Computed values

TaPd (P4/nmm) (under biaxial strain of -1.5% in the (001) plane) was studied in r2SCAN, where its (001) out-of-plane strain equals 1.929 %.
Ca2GaSbSe5 (Cmc21) was studied in r2SCAN+rVV10, where its computed minimum vertical band gap in the presence of SOC equals 1.43 eV.
The Li-N pair (Li_Zn–N_O) in InGaZnO4 (P2/m) (chemically ordered alloy) was studied in PBE0, where its charge-state transition level (-1/+3) referenced to the VBM equals 1.65 eV and its charge-state transition level (-2/-1) referenced to the VBM equals 3.26 eV.
Within r2SCAN, MnAg2Au8 (C2/m) is found to have a Mn 3d PDOS at E_F (states/eV/Mn atom) of 0.28, an Ag 4d PDOS at E_F (states/eV/Ag atom) of 0.048 and an Au 5d PDOS at E_F (states/eV/Au atom) of 0.073.
BaSrZn (I4mm) was studied in r2SCAN (remark: metallic, and in good metals electrons carry most of the heat), where its bulk/shear modulus ratio equals 1.44, its longitudinal sound velocity v_L equals 2.82 km s⁻¹, its transverse acoustic velocity equals 1.69 km s⁻¹, its average acoustic velocity equals 1.87 km s⁻¹, its T_Debye equals 162 K and its theoretical minimum κ_L equals 0.29 W m-1 K-1.
Within r2SCAN, V4WRu (Cmmm) (-3% (001) biaxial strain, out-of-plane dimension fixed) is found to have a frequency of the lowest Γ-point optical mode (negative values denote imaginary frequencies) of 195.3 cm-1.
Within r2SCAN+rVV10 with HSE06 band edges, P63mc AlN(11-20) with a R-3m PtCoO2(0001) overlayer (remark: this method failed a lab check: a barrier's change between two metals on one substrate) is found to have an electron Schottky barrier of 3.94 eV and a hole Schottky barrier of 1.70 eV.
K3TcO2(CN)4 (P-1) was studied in r2SCAN, where its 24 component of the elastic stiffness tensor in Voigt notation equals -5.8 GPa, its 25 component of the elastic stiffness tensor in Voigt notation equals 4.4 GPa, its 26 component of the elastic stiffness tensor in Voigt notation equals 3.9 GPa, its 34 component of the elastic stiffness tensor in Voigt notation equals -4.3 GPa, its 35 component of the elastic stiffness tensor in Voigt notation equals 1.2 GPa and its 36 component of the elastic stiffness tensor in Voigt notation equals 0.1 GPa.
ScPt2Zn (I4/mmm) (-0.75% uniaxial strain along [100]) was studied in MACE-MPA-0 (machine-learned potential), where its frequency of the lowest Γ-point optical mode (negative values denote imaginary frequencies) equals 89.37 cm-1.
Within HSE06, InGa4Sb5 (I-4) is found to have a computed minimum vertical gap between the valence and conduction bands of 0.62 eV, a bandgap calculated with spin–orbit coupling (SOC) of 0.37 eV, a crystal density of 5.54 g/cm³ and a formation energy with respect to competing phases of 7 meV atom⁻¹.
Within r2SCAN, Pd8SbTe2 (C2/m) is found to have a width of the hyperbolic region of 0.00 eV and an average interband contribution to Im(ε) in the 800–2500 nm range of 46.
Within r2SCAN, RuRh2Ga4 (I4/mmm) is found to have an average interband contribution to Im(ε) in the 800–2500 nm range of 31.
Within r2SCAN+U, Sr3MnTi2O9 (P-3m1) (at 300 K) is found to have a cubic anharmonicity of the forces at classical thermal amplitudes as a percentage of the harmonic term of 13, a four-phonon percentage of the total scattering rate of heat-carrying phonons of 14 and a coherences' conductivity κ_C as a percentage of total lattice thermal conductivity of 16.
Au incorporated on the Ge sublattice (Au_Ge) in GeS2 (I-42d) (on 1 of 10 sublattice sites) was studied in optB86b-vdW, where its total spin moment per cell equals 0.999 μB and its maximum atom-resolved spin moment equals 0.108 μB.
Pnna BiNbO4(010) on a P-4m2 Si3Ge(112) [diamond structure (110)] substrate was studied in r2SCAN+rVV10, where its work of interfacial separation equals 1.61 J/m^2, its smallest cross-interface atomic separation equals 1.64 Å and its interfacial dipole equals -2.84 eV.
Within r2SCAN, La2MgS4 (I-42d) is found to have an average electron effective mass of 1.00 m₀.
Within r2SCAN, V2Fe3Si (P63/mmc) (remark: metallic, and in good metals electrons carry most of the heat) is found to have a bulk/shear modulus ratio of 1.40, a longitudinal sound velocity v_L of 6.69 km s⁻¹, a transverse acoustic velocity of 4.05 km s⁻¹, an average acoustic velocity of 4.47 km s⁻¹, a T_Debye of 580 K and a theoretical minimum κ_L of 1.6 W m-1 K-1.
A neutral Se vacancy (V_Se) (site 3 of 3) in CsAgPSe3 (P21/c) (relative to the pure elements, supercell of 24 atoms) was studied in PET-MAD-S 1.6 (machine-learned potential), where its E_form equals 0.99 eV.
Within r2SCAN, Y8NiSe3S4 (R-3m) is found to have an E_f of -1.95 eV/atom.
Within GW (G₀W₀@r2SCAN), HfSnPtS6 (P3m1) is found to have a computed energy band gap of 1.63 eV.
P63/mmc InGaO3(11-20) covered by Fm-3m NaBr(100) was studied in r2SCAN+rVV10 with HSE06 band edges, where its band offset VBM(NaBr) − VBM(InGaO3) equals -0.159 eV and its band offset CBM(NaBr) − CBM(InGaO3) equals 1.88 eV.
Within r2SCAN+rVV10 with HSE06 band edges, a Te vacancy (V_Te) in MoTe2 (P-6m2) (2h (1/3, 2/3, z) site with z = 0.06) is found to have a N_unpaired (q = 0) of 0.00, a N_unpaired (q = -1) of 1 and a N_unpaired (q = -2) of 0.00.
Within r2SCAN+rVV10, KLa2AgS4 (Cmcm) is found to have a normalized first moment of the occupied La 4f projected density of states about the VBM of -1.26 eV, a sulfur 3p occupation number per atom of 4.8 and a normalized first moment of the occupied S 3p projected density of states about the VBM of -1.86 eV.
Measurements on Sb2Te3 (tetradymite, R-3m) find a thermal conductivity of 2.4 W/(m K) (298 K). Within Boltzmann equation in r2SCAN+rVV10, Sb2Te3 (P63mc) (temperature: 300) is found to have an average κ_L at 300 K (BTE, r2SCAN) of 1.45 W m-1 K-1, a minimum over directions of the lattice thermal conductivity κ_l at 300 K from r2SCAN Boltzmann transport of 0.50 W m-1 K-1, a ratio of maximum to minimum directional lattice thermal conductivity at 300 K from the Boltzmann transport equation with the r2SCAN functional of 3.88, an average phonon linewidth-to-frequency ratio at 300 K from the Boltzmann transport equation with r2SCAN of 3.40 % and a fraction of the phonon thermal conductivity carried by interband tunneling at 300 K (r2SCAN BTE) of 11.00 %.